Calculated properties

compound, space group, functional, electron count per formula unit in the interstitial region
intermetallic Ca6Cu2Sn, #71, r2SCAN, 1.05
Ba6P2SBr2, #12, r2SCAN+rVV10, 0.39
intermetallic Sc3AgAu, #63, r2SCAN, 0.24